DFT results

| formula | symmetry | method | result |
|---|---|---|---|
| Hf2Rh6C | Fm-3m | DFT-r2SCAN | conventional cell volume 506.5 Å³; number of atoms in the cell 36 |
| GeS | Cmcm | rev-vdW-DF2 | cell volume (8 atoms) 161.4 Å³ |
| OSeTh | P4/nmm | AM05 | cell volume (6 atoms) 111.9 Å³ |
| K2CuAuC4 | P4/mmm | PET-MAD-S 1.6+D3(BJ) (machine-learned potential) | cell volume (Z = 1) 178.9 Å³ |
| ScAgZnAl | F-43m | PET-OMAD-S (machine-learned potential) | volume of the conventional unit cell (Z = 4) 264.3 Å³ |
| MgCd2Hg3Te6 | P3m1 | DFT-r2SCAN | unit cell volume (Z = 1) 421.7 Å³ |
| ZrRuFeSn | P-43m | DFT-r2SCAN | unit cell volume 253.3 Å³; number of formula units Z 4 |
| Si₂TaTi | Immm | DFT-PBEsol | volume of the unit cell 118.6 Å³; number of atoms in the cell 8; volume per atom 14.82 Å³ |